Computed values

Crystal	Functional	Remark	Result
Fm-3m K2O(111) on I41/a SrWO4(001)	r2SCAN+rVV10	-	interfacial work of separation 0.288 J/m2; shortest interatomic distance across the interface 2.67 angstrom; potential step due to the interface dipole -0.699 eV
film of ZnSiAs₂ (100) on ZnSe (100), fit 2	r2SCAN+rVV10	-	interfacial work of separation 2.32 J/m2; shortest interatomic distance across the interface 2.38 angstrom
film of WSi₂ (101) on MgF₂ (110), fit 3	r2SCAN+rVV10	this method failed a lab check: work of separation	interfacial work of separation 0.422 J/m2
film of SnS₂ (0001) on AlF₃ (0001)	r2SCAN+rVV10	-	interfacial work of separation 0.146 J/m2; shortest interatomic distance across the interface 2.97 angstrom; potential step due to the interface dipole -0.0726 eV
film of Si₂CN₄ (100) on PbSe (110)	r2SCAN+rVV10	-	interfacial work of separation 0.585 J/m2; shortest interatomic distance across the interface 2.29 angstrom; potential step due to the interface dipole 1.14 eV
film of TiO₂ (110) (P4₂/mnm) on CdSiAs₂ (101)	r2SCAN+rVV10	-	interfacial work of separation 0.44 J/m2; shortest interatomic distance across the interface 2.31 angstrom; potential step due to the interface dipole 0.27 eV
film of Sb₂Te₃ (0001) on triclinic HfZrO₄ (001) [baddeleyite (001)]	r2SCAN+rVV10	-	interfacial work of separation 0.378 J/m2; shortest interatomic distance across the interface 2.96 angstrom; potential step due to the interface dipole -0.458 eV
P63mc AlN(11-20) on Pnma BeAl2O4(101)	r2SCAN+rVV10	-	interfacial work of separation 1.73 J/m2; shortest interatomic distance across the interface 1.61 angstrom; potential step due to the interface dipole 0.969 eV
Ce (001)/Ti-terminated Ti₅Si₃ (10−11) (Mn5Si3 type)	r2SCAN+rVV10	-	interfacial work of separation 2.91 J/m2; effective work of adhesion min(W_sep, 2γ_metal) 2.91 J/m2; wetting angle θ 7 °; equilibrium interfacial distance d0 1.91 angstrom
Fm-3m Pt(110) on Fm-3m PtIn2(110), fit 4	r2SCAN+rVV10	-	interfacial work of separation 3.24 J/m2; shortest interatomic distance across the interface 2.55 angstrom; work function difference (film minus the substrate) 1.05 eV
film of TiN (100) on Sn (101)	r2SCAN+rVV10	-	interfacial work of separation 0.98 J/m2; shortest interatomic distance across the interface 2.54 angstrom; work function difference (film minus the substrate) -1.36 eV
film of KN₃ (112) on tetragonal BaTiO₃ (100)	r2SCAN+rVV10	-	interfacial work of separation 0.84 J/m2; shortest interatomic distance across the interface 2.18 angstrom; potential step due to the interface dipole -1.31 eV
film of PbTe (111) on KSmS₂ (0001)	r2SCAN+rVV10	-	interfacial work of separation 0.708 J/m2; shortest interatomic distance across the interface 2.79 angstrom; potential step due to the interface dipole 3.30 eV
Cmcm BaPdS2(110) on I-42d CuInTe2(103)	r2SCAN+rVV10	-	interfacial work of separation 0.59 J/m2; shortest interatomic distance across the interface 2.21 angstrom; potential step due to the interface dipole -1.59 eV
film of BeSe (110) on CuGaS₂ (110)	r2SCAN+rVV10	-	interfacial work of separation 1.39 J/m2; shortest interatomic distance across the interface 2.07 angstrom; interface dipole barrier -0.03 eV
Pt (001)/Ta₃N₅ (011) (pseudobrookite type)	r2SCAN+rVV10	this method failed its lab check	interfacial work of separation 2.15 J/m2; effective work of adhesion min(W_sep, 2γ_metal) 2.15 J/m2; wetting angle θ 98 °
Fm-3m ScS(100) on P-3m1 ZrSe2(0001)	r2SCAN+rVV10	this method failed a lab check: work of separation	interfacial work of separation 0.78 J/m2
film of Si (110) on InGaN₂ (100) [wurtzite (11-20)]	r2SCAN+rVV10	-	interfacial work of separation 2.47 J/m2; shortest interatomic distance across the interface 1.74 angstrom; potential step due to the interface dipole 0.98 eV
I41/amd BaCu2O2(100) on P63mc ZnO(11-20)	r2SCAN+rVV10	-	interfacial work of separation 1.56 J/m2; shortest interatomic distance across the interface 1.86 angstrom; potential step due to the interface dipole -1.84 eV
film of ZnSnAs₂ (110) on CuBr (110)	r2SCAN+rVV10	-	interfacial work of separation 0.85 J/m2; shortest interatomic distance across the interface 2.28 angstrom; interface dipole barrier -0.19 eV
film of TiSe (10-10) on Cu (111)	r2SCAN+rVV10	-	interfacial work of separation 1.67 J/m2; shortest interatomic distance across the interface 2.29 angstrom; work function difference (film minus the substrate) -0.803 eV
film of Pd₂B (101) on CuSe₂ (010)	r2SCAN+rVV10	-	interfacial work of separation 1.34 J/m2; shortest interatomic distance across the interface 2.09 angstrom; work function difference (film minus the substrate) -0.07 eV
Cd(0001) on Ta2Si(101) (CuAl2 structure)	r2SCAN+rVV10	-	interfacial work of separation 2.21 J/m2; effective work of adhesion min(W_sep, 2γ_metal) 0.92 J/m2; wetting angle θ 0 °; equilibrium interfacial distance d0 2.13 angstrom
film of PbZrO₃ (011) on Bi₂O₂Te (112)	r2SCAN+rVV10	-	interfacial work of separation 1.03 J/m2; shortest interatomic distance across the interface 2.20 angstrom; potential step due to the interface dipole -0.107 eV